{"formula": "GdCuS2 (gadolinium copper sulfide)", "sg": "P2_1/c", "case": "T = 300 K", "xc": "r2SCAN", "frequency below which heat is carried in 100 nm grains (50%) [cm-1]": 44, "frequency below which heat is carried in 100 nm grains (90%) [cm-1]": 127}
{"formula": "Y3MnGaS7 (yttrium manganese gallium sulfide)", "sg": "P6_3", "case": "T = 300 K", "xc": "r2SCAN", "frequency below which heat is carried in 100 nm grains (50%) [cm-1]": 48, "frequency below which heat is carried in 100 nm grains (90%) [cm-1]": 132}
{"formula": "Na3Ca3GaP4", "sg": "P63mc", "case": "at 300 K", "xc": "r2SCAN", "frequency below which heat is carried in 100 nm grains (50%) [cm-1]": 50, "frequency below which heat is carried in 100 nm grains (90%) [cm-1]": 184}
{"formula": "AgScZrS4 (silver scandium zirconium sulfide)", "sg": "Imma", "case": "T = 300 K", "xc": "r2SCAN", "frequency below which heat is carried in 100 nm grains (50%) [cm-1]": 46, "frequency below which heat is carried in 100 nm grains (90%) [cm-1]": 185}
{"formula": "IrSbP", "sg": "P2_1/c", "case": "T = 600 K", "xc": "r2SCAN", "frequency below which heat is carried in 100 nm grains (50%) [cm-1]": 87, "frequency below which heat is carried in 100 nm grains (90%) [cm-1]": 141}
{"formula": "Sr2Si5N8", "sg": "Pmn2_1", "case": "T = 600 K", "xc": "r2SCAN", "frequency below which heat is carried in 100 nm grains (50%) [cm-1]": 339, "frequency below which heat is carried in 100 nm grains (90%) [cm-1]": 700}
{"formula": "aluminum trifluoride", "sg": "Im-3", "case": "T = 300 K", "xc": "r2SCAN", "frequency below which heat is carried in 100 nm grains (50%) [cm-1]": 197, "frequency below which heat is carried in 100 nm grains (90%) [cm-1]": 450}
{"formula": "Nb3Sb2Te5", "sg": "I-43m", "case": "at 600 K", "xc": "r2SCAN", "frequency below which heat is carried in 100 nm grains (50%) [cm-1]": 59, "frequency below which heat is carried in 100 nm grains (90%) [cm-1]": 114}
{"formula": "Na3Ca2BiO6", "sg": "Fddd", "case": "at 600 K", "xc": "r2SCAN", "frequency below which heat is carried in 100 nm grains (50%) [cm-1]": 66, "frequency below which heat is carried in 100 nm grains (90%) [cm-1]": 222}
{"formula": "LaEr3S6 (lanthanum erbium sulfide)", "sg": "P2_1/m", "case": "T = 600 K", "xc": "r2SCAN", "frequency below which heat is carried in 100 nm grains (50%) [cm-1]": 53, "frequency below which heat is carried in 100 nm grains (90%) [cm-1]": 111}
{"formula": "schafarzikite-type MnSb2O4", "case": "T = 600 K", "xc": "r²SCAN+U", "frequency below which heat is carried in 100 nm grains (50%) [cm-1]": 51, "frequency below which heat is carried in 100 nm grains (90%) [cm-1]": 304}
{"formula": "LuBi2O4Br", "sg": "P4/mmm", "case": "at 600 K", "xc": "r2SCAN", "frequency below which heat is carried in 100 nm grains (50%) [cm-1]": 66, "frequency below which heat is carried in 100 nm grains (90%) [cm-1]": 335}
{"formula": "Sr9Ni7O21", "sg": "R-3c", "case": "at 300 K", "xc": "r²SCAN+U", "frequency below which heat is carried in 100 nm grains (50%) [cm-1]": 47, "frequency below which heat is carried in 100 nm grains (90%) [cm-1]": 153}
{"formula": "KCr3S5 (potassium chromium sulfide)", "sg": "C2/m", "case": "T = 300 K", "xc": "r2SCAN", "frequency below which heat is carried in 100 nm grains (50%) [cm-1]": 106, "frequency below which heat is carried in 100 nm grains (90%) [cm-1]": 196}
{"formula": "Ca6PdO8 (calcium palladium oxide)", "sg": "Fm-3m", "case": "T = 600 K", "xc": "r2SCAN", "frequency below which heat is carried in 100 nm grains (50%) [cm-1]": 100, "frequency below which heat is carried in 100 nm grains (90%) [cm-1]": 275}
{"formula": "LiInRh4O8 (lithium indium rhodium oxide)", "sg": "F-43m", "case": "T = 600 K", "xc": "r2SCAN", "frequency below which heat is carried in 100 nm grains (50%) [cm-1]": 89, "frequency below which heat is carried in 100 nm grains (90%) [cm-1]": 239}